DFT results

At the r2SCAN with spin–orbit coupling level, Co4NbNi in F-43m, #216 shows a niobium orbital moment m_orb for S ∥ a of -0.013 μB, a cobalt orbital moment m_orb for S ∥ a of 0.072 μB and a nickel orbital moment m_orb for S ∥ a of 0.022 μB.
According to r2SCAN+U, trititanium pentoxide in Cmc21, #36 has a ρ_calc of 3.92 g/cc. Experimentally, Ti3O5 (high-temperature monoclinic (anosovite-like), C2/m) has a density of 4.11 g/cm³ (298 K, X-ray density, metastable at room temperature).
At the r²SCAN level, CaPbSr in Pnma, #62 shows a square root of the per-axis mean-square displacement (MSD) of Sr at 0 K of 0.050 Å, a square root of the per-axis mean-square displacement (MSD) of Ca at 0 K of 0.056 Å and a square root of the per-axis mean-square displacement (MSD) of Pb at 0 K of 0.038 Å.
According to HSE, Cu2TiS4 in Imma has a computed bandgap energy of 0.00 eV.
According to r²SCAN, Y4ZrZn5 in P4/mmm has an orbital-resolved DOS at EF for Y 4d (eV⁻¹ per Y atom) of 1.28, an orbital-resolved DOS at EF for Zr 4d (eV⁻¹ per Zr atom) of 0.71 and an orbital-resolved DOS at EF for Zn 3d (eV⁻¹ per Zn atom) of 0.018.
At the r²SCAN level, In3NiSc8 in P63mc, #186 shows an atomic volume of 22.1 Å^3/atom.
According to r2SCAN with independent particles and r2SCANh's gap, BaS5SeSrZr2 in P21/m, #11 (gap: own, wavelength: 1550, thickness: 500) has a polarization anisotropy of the absorption onset of 0.40 eV, an abs. coeff. (1550 nm) of 0.00 per μm, a maximum theoretical power conversion efficiency (PCE) of a solar absorber layer 500 nm thick of 12.1 % and an independent-particle electronic dielectric constant of 6.89.
At the r²SCAN level, AIS in Pnma, #62 shows a shear modulus of elasticity of 24 GPa and an E of 65 GPa.
At the r2SCAN+U shifted to the HSE06 gap level, Bi2FeGaO6 in P21/c shows a long-wavelength limit of the optical refractive index n∞ of 2.48, an ε_inf of 6.16, a refractive index at a wavelength of 589 nm of 2.61, a birefringence Δn at long wavelengths of 0.037, a birefringence Δn at 589 nm of 0.043 and an Abbe's number of 14.
According to r2SCAN+SOC, Hf2NbRh6Zn3 in Immm, #71 has a density of states N(E) averaged over approximately EF ± 0.4 eV of 0.419 states/eV per atom.
According to r²SCAN, the 121Sb Mössbauer spectrum of Sc6Sb2Te3Se in C2/m has a Sb Mössbauer shift δ (w.r.t. InSb) of 1.59 mm/s, an antimony nuclear quadrupole coupling e²Qq of -0.65 mm/s, a Vzz(Sb) of 1.47 ×10²¹ V/m² and an EFG asymmetry parameter η at the Sb site of 0.23.
According to r²SCAN, Sc3SiTe2 in C2/m, #12 has a density of states N(E) averaged over approximately EF ± 0.4 eV of 0.405 states/eV per atom and a maximum zone-centre vibrational frequency of the computational cell of 348.9 cm^-1.
According to r²SCAN, Cr2Si in I4/mmm has a computed bandgap energy of 0.00 eV.
According to r²SCAN, GaNi5Zn4 in P4/mmm, #123 has a shortest Ni–Ga bond length of 2.47 Å and a shortest Ni–Zn bond length of 2.48 Å.
At the r²SCAN level, Cs2SbF8 in C2/m shows an atomic volume of 23.5 Å^3/atom.
According to r2SCAN with spin–orbit coupling, NiPd14Zn in Amm2, #38 has a local orbital moment on Ni for spin quantisation along the c axis of 0.068 μB and a Ni orbital magnetic moment (spin quantization axis along b) of 0.073 μB.
According to r²SCAN, Hf6Sn2Ge in P-62m has a shortest Hf–Ge bond length of 2.68 Å and a shortest Hf–Sn bond length of 2.91 Å.
According to r²SCAN, Mn4HgGaC2 in P-6m2 (spins alternating (11-20) planes) has an atomic volume of 12.4 Å^3/atom.
At the PET-OMAD-S (machine-learned potential) level, BaInPtSn2 in Imm2, #44 ((001) biaxial strain, ε = +0.8%) shows a lowest q = 0 optical phonon frequency ν_opt (minus sign if imaginary) of 49.10 cm^-1.
According to r²SCAN, In3Ni2Sr in Cmcm, #63 has a mean Bader charge on strontium atoms of 1.33 e, a mean Bader charge on nickel atoms of -0.47 e and a mean Bader charge on indium atoms of -0.13 e.
According to r²SCAN, O6RhSrTe in P312, #149 has an in-plane (ab) hole effective mass of 2.8 mₑ and a hole effective mass along the c axis of 3.9 mₑ.
At the r2SCAN+rVV10 level, In(001) (I4/mmm)/NbIr3(110) (Pm-3m), fit 4 shows a work of separation per unit area of 3.63 J/m^2, a minimum atom–atom distance between film and substrate of 2.66 Å and a contact potential Vc of -0.590 eV.
According to r2SCAN+rVV10, against HSE06's band edges, a H_{i} center in Al2SSe in R3m, #160 has a position of the defect's donor level below E_CBM of 0.71 eV, an acceptor charge transition level referenced to the VBM of 1.33 eV, a depth of the deepest CTL from the closest band edge of 0.71 eV and a H⁺ interstitial formation energy at the valence band edge of -0.16 eV.
According to r²SCAN, HfO6Ti2 in C2/m, #12 has a shear modulus of elasticity of 78 GPa and an E of 203 GPa.